First-principles data

InGaSb (In content 31.25%)/InAlSb (In content 81.25%) heterojunction (substrate: In0.3125Ga0.6875Sb(001)) by HSE06 with spin–orbit coupling -> electron barrier from the first layer into the second layer 0.246 eV, hole barrier from the first layer into the second layer -0.0388 eV, calculated band gap of the first layer 0.282 eV, calculated band gap of the second layer 0.489 eV
Nb4WC2N3 in #187 by hybrid DFT (HSE06) -> ΔE_f -0.9 eV/atom